Cr$_2$FeC in Pnma, orthorhombic was studied in r2SCAN, where its ω$_p$ equals 2.08 eV, its root-mean-square Fermi velocity equals 1.72 ×10⁵ m/s, its ρλ equals 20.8 ×10⁻¹⁶ Ω m², its minimum plasma frequency equals 1.74 eV, its largest principal plasma frequency equals 2.26 eV and its ρ$_{0λ}$ along the best axis equals 18.2 ×10⁻¹⁶ Ω m².